HfMn5 (F-43m, cubic)
functional: DFT (r2SCAN)
energy above the convex hull: 86 meV per atom
E_coh per atom: 3.76 eV per atom
DOS(E_F): 0.67 per eV per atom
γ_bare: 9.42 mJ/(mol K²)
density: 8.71 g/cm^3
E_form (SOC): -0.011 eV per atom

Sc3NiGa2Al3 (P-62m)
functional: PBEsol+DMFT
Sommerfeld constant: 6.768 mJ/(mol K²)

La2RhAuGa (P21/m, monoclinic)
functional: DFT (r2SCAN)
energy above the convex hull: 80 meV per atom
E_coh per atom: 4.72 eV per atom
DOS(E_F): 0.75 per eV per atom
γ_bare: 8.80 mJ/(mol K²)
density: 8.93 g/cm^3
E_form (SOC): -0.821 eV per atom

Mg3HgS4 (P-43m, cubic)
functional: DFT (r2SCAN)
C_v(50 K): 47.2 J/(mol K)
C_v(100 K): 96.8 J/(mol K)
C_v(200 K): 156.8 J/(mol K)
C_v(298 K): 177.6 J/(mol K)
C_v(600 K): 193.6 J/(mol K)
C_v(1000 K): 197.6 J/(mol K)

HfTi2Sn (Pmmm, orthorhombic)
functional: PBEsol+DMFT
Sommerfeld constant: 10.308 mJ/(mol K²)

Mg2HgS3 (Fdd2, orthorhombic)
functional: DFT (r2SCAN)
lattice vibrational entropy at 50 K: 30.0 J/(mol K)
lattice vibrational entropy at 100 K: 68.4 J/(mol K)
lattice vibrational entropy at 200 K: 136.8 J/(mol K)
lattice vibrational entropy at 298 K: 187.8 J/(mol K)
lattice vibrational entropy at 600 K: 286.2 J/(mol K)
lattice vibrational entropy at 1000 K: 361.8 J/(mol K)

SrFeCoP2 (I-4m2)
functional: PBEsol+DMFT
Sommerfeld constant: 6.900 mJ/(mol K²)

SrAu4S3 (P21/m, monoclinic)
functional: PET-MAD, harmonic, at constant volume, on a structure that the potential relaxed and DFT didn't
MLIP harmonic C_V(298 K): 186.4 J/(mol K)